{"compound": "Cd3Hg2Te5", "space_group": "R3m", "method": "DFT-HSE06", "volume of the unit cell (hexagonal axes) [Å³]": 1060, "number of formula units Z": 3}
{"compound": "L21 SnNbNi2", "method": "HSE06+D3", "cell volume (Z = 4) [Å³]": 220.6}
{"compound": "PtMoNb2", "space_group": "Immm", "method": "DFT-HSE06", "cell volume V [Å³]": 132.0, "number of formula units Z": 2}
{"compound": "Ge2SbBiTe5", "space_group": "P3m1", "method": "DFT (LDA)", "unit-cell volume (Z = 1) [Å³]": 257.4}
{"compound": "PtHfS3Se", "space_group": "P3m1", "method": "rVV10", "unit-cell volume [Å³]": 132.0, "number of formula units Z": 1, "volume per atom [Å³]": 22.01}
{"compound": "4H-Ge", "space_group": "P63/mmc", "method": "DFT (LDA)", "volume of the conventional unit cell [Å³]": 178.3, "number of atoms in the cell": 8, "volume per atom [Å³]": 22.29}
{"compound": "Hf2BaCs2O6", "space_group": "I4/mmm", "method": "DFT-r2SCAN", "unit cell volume [Å³]": 417.1, "number of atoms in the cell": 22, "volume per atom [Å³]": 18.96}
{"compound": "RuTi3", "space_group": "Immm", "method": "DFT-PBEsol", "unit cell volume [Å³]": 121.7, "number of formula units Z": 2, "volume per atom [Å³]": 15.22}